First-principles data

Calculations on InCo2Nd2 [Cmmm, no. 65] with r2SCAN yield a percentage of the positive CTE contribution offset by negative-Grüneisen modes at 300 K (r2SCAN) of 0.00 % and a mean linear thermal expansion coefficient at 300 K within the full quasi-harmonic approximation (r2SCAN) of 12.4 ×10⁻⁶ K⁻¹.